Computed values

## Cd$_2$BeO$_3$ [Cmc2$_1$, orthorhombic], missing Cd atom
r2SCAN with HSE06 band edges results
N$_{unpaired}$ (q = +2): 0.00
N$_{unpaired}$ (q = -1): 1
N$_{unpaired}$ (q = -2): 0.00

## CaLaPdZn [F$\bar{4}$3m, cubic], in the unit cell of CaLaPdAu
WC results
density of electronic states g(E) within roughly 0.2 eV on either side of the Fermi level: 0.727 states/eV per atom
mean Fermi velocity ⟨v$_F$⟩: 4.550 10⁵ m/s

## Y$_5$Hf [Cmmm, orthorhombic]
r²SCAN results
ρ × λ (worst axis): 22.7 ×10⁻¹⁶ Ω m²
spin polarization of the current: -55 %

## RuZn2Ga [P21/m]
r²SCAN results
bare intraband plasma frequency ħω_p: 3.98 eV
minimum unscreened plasma energy over polarizations: 2.71 eV
lowest bulk plasmon energy: 17.06 eV
fraction of incident sunlight absorbed by an opaque specimen: 51 %
daylight transmittance of a 10 nm film: 26 %
hyperbolic spectral bandwidth Δ(ħω): 0.00 eV